According to DFT-LDA, monoclinic AgAlSeSO8 (C2/m, no. 12) (C2/m order with 0% unlike pairs) (remark: doubtful: it includes the strain energy of another functional's geometry) has a configurational energy (Cm ordering taken as zero) of 4.141 meV/atom.